DFT results

chalcopyrite zinc germanium arsenide (-1% uniaxial strain parallel to [100]) was studied in evGW0@r²SCAN, where its calculated minimum direct band gap equals 1.200 eV. Experiment gives unstrained ZnGeAs2 (I-42d) a band gap of 1.16 eV (thermal gap, extrapolated to 0 K, conductivity).
Ga2AlBP4 in P3m1 was studied in Hartree-Fock, where its calculated minimum direct band gap equals 7.006 eV.
SrCaAl2Si2O8F2 in C2 (biaxially strained by -2.25% in the (010) plane) was studied in r2SCAN, where its calculated minimum direct band gap equals 6.289 eV.
Within HSE06, Si3Ge5 in Pmm2 is found to have a calculated minimum direct band gap of 1.165 eV.
Within HSE06+D3, C14H24Ge2 in C2/m is found to have a calculated minimum direct band gap of 5.814 eV and a reciprocal of the direction-averaged inverse hole effective mass of 2.810 m_e.
Pb3Sn3Se2Te4 in C2/m was studied in PBEsol (remark: doubtful: the gap is so narrow that the bands may be crossed or inverted), where its calculated minimum direct band gap equals 0.110 eV.
Sb2SSeTe in P2_1/m was studied in evGW@r²SCAN, where its calculated minimum direct band gap equals 0.553 eV.
Within HSE06, SiGe in P-4m2 is found to have a calculated minimum direct band gap of 1.102 eV.
Within LDA, Fr2BaSrF6 in Fm-3m (biaxially strained by -2% in the (111) plane) (remark: doubtful: the cell may not be fully relaxed) is found to have a calculated minimum direct band gap of 5.223 eV.
Within HSE06, InAlPAs in R3m (biaxially strained by +3% in the (0001) plane) is found to have a calculated minimum direct band gap of 1.627 eV.
Within v2-sregTM, BaGeAs2O8 in C2/m (biaxially strained by +1.6% in the (001) plane) is found to have a calculated minimum direct band gap of 3.296 eV.
MgCu2GeSe4 in I-42m (+1.5% uniaxial strain parallel to [001]) was studied in revPBE0, where its calculated minimum direct band gap equals 1.878 eV.
ScHfTaO6 in P4_2nm (uniaxially strained by +4.5% along [100], zero transverse strain) was studied in BEEF-vdW, where its calculated minimum direct band gap equals 3.479 eV.
Within HSE06, CdZnTe2 in Pna2_1 (-2.4% uniaxial strain parallel to [001]) is found to have a calculated minimum direct band gap of 1.908 eV.
Mg2CdZnSe4 in P-4m2 was studied in DD-RSH-CAM+SOC, where its calculated minimum direct band gap equals 3.122 eV.
Within HSE06+D3, a nanosheet of LaFI2 (2L, θ = 180°, I atop La) is found to have a calculated minimum direct band gap of 3.808 eV and an interlayer binding energy E_b of the two sheets of 0.138 J m-2.
Within HISS, 2H-strontium nickelate (+1.5% uniaxial strain parallel to [1-100]) is found to have a calculated minimum direct band gap of 3.907 eV.
CsKAg2Te2 in P-3m1 was studied in TM, where its calculated minimum direct band gap equals 0.774 eV.
Within B1WC, lithium tetraselenophosphate in P-43m is found to have a calculated minimum direct band gap of 3.342 eV.
Within QSGW, ScSeF in P6_3/mmc is found to have a calculated minimum direct band gap of 2.589 eV.
Within r²SCAN0, beryllium selenide in P4_2/mnm is found to have a calculated minimum direct band gap of 5.295 eV. Measurements on BeSe (zincblende, F-43m) find a smallest direct gap of 5.5 eV (direct gap at zone centre).
Within OFR2, CsKPbF6 in P3m1 (-3% biaxial strain in the (0001) plane) is found to have a calculated minimum direct band gap of 3.719 eV.
AgTaO3 in C2/m was studied in LAK, where its calculated minimum direct band gap equals 2.580 eV.
Within r2SCAN, alpha-rhombohedral boron (biaxially strained by +2.4% in the (11-20) plane) is found to have a calculated minimum direct band gap of 2.111 eV. As measured, B (amorphous) has a smallest direct gap of 2.08 eV (298 K, onset of direct absorption, tentative assignment, 0.37 um film, optical absorption).
C28H16N2 in C2/c (at p = 1.5 GPa) was studied in HSE06+D3, where its calculated minimum direct band gap equals 2.188 eV.
Within HSE06, Si4C3Ge in I-42m (+1% uniaxial strain along [110]) is found to have a calculated minimum direct band gap of 0.752 eV, an energy difference ΔE with respect to the unstrained lattice of 1.321 meV atom⁻¹ and a uniaxial stress (+ tensile, − compressive) of 3.413 GPa.
Within r²SCANh, ScBiO3 in R-3 (at p = 2 GPa) is found to have a calculated minimum direct band gap of 3.398 eV.
CsSbS2 in R3m was studied in HSE06, where its calculated minimum direct band gap equals 1.731 eV.
RbMgP in P4/nmm was studied in TASK, where its calculated minimum direct band gap equals 3.427 eV.
Within r2SCAN, CsKTe in R-3m is found to have a calculated minimum direct band gap of 2.451 eV.
Within HSE06@PBE, AlNO4 in I-4 is found to have a calculated minimum direct band gap of 8.742 eV.
Within MN12-SX, GaBP2 in P-4m2 is found to have a calculated minimum direct band gap of 1.478 eV.